Formula & Symmetry & Case & Functional & Result \\
\hline
Ba$_6$AsP$_3$ & R3, no. 146 & temp. 300 K & r2SCAN+rVV10 & median free path (heat carriers) 24 nm; median speed (heat carriers) 1.4 km/s; median lifetime (heat carriers) 16 ps \\
Ca$_2$ZrSnO$_6$ & R3, no. 146 & temp. 300 K & r²SCAN & lattice thermal conductivity (a) 7.9 W/(m K); lattice thermal conductivity (b) 7.9 W/(m K); lattice thermal conductivity (c) 7.2 W/(m K) \\
BaZrAsPO$_8$ & Cm, no. 8 & - & vdW-DF3-opt1 & volume 15 Å³/atom \\
AgAlS$_2$ (11-20) surface & R-3m, no. 166 & 12.3 Å slab & r²SCAN & surface electron affinity 4.0 eV \\